r2SCAN meta-GGA predicts that Cd$_{2}$HgS$_{2}$Te (space group P3m1) has a unit cell volume of 171.9 Å³ and a number of formula units Z of 1.
MS2 predicts that LiScAuTl (space group F-43m) has a unit cell volume of 290.2 Å³ and a number of atoms in the cell of 16.
DFT-LDA gives Ag$_{2}$GeSTe$_{2}$ (space group Cmc2$_{1}$) a volume of the conventional unit cell (24 atoms) of 641.0 Å³.
DFT (PBE) gives PtSn$_{4}$ intermetallic (space group Ccce) a unit cell volume of 492.9 Å³ and a number of atoms in the cell of 20.
r²SCAN+D4 gives vanadium gallium silicide (VGaSi) (space group Cmcm) a unit cell volume of 160.6 Å³ and a number of atoms in the cell of 12.
DFT (PBE) gives Ni3Al4 (space group C2/m) a unit-cell volume (14 atoms) of 202.5 Å³.
r²SCAN+D3(BJ)+SOC gives barium strontium calcium sulfide (BaSr$_{2}$CaS$_{4}$) (space group Cmmm) a unit-cell volume of 436.3 Å³ and a number of atoms in the cell of 16.
r2SCAN meta-GGA gives NiCuSn$_{2}$ intermetallic (space group Pmma) a conventional cell volume of 145.2 Å³, a number of atoms in the cell of 8 and a volume per atom of 18.15 Å³.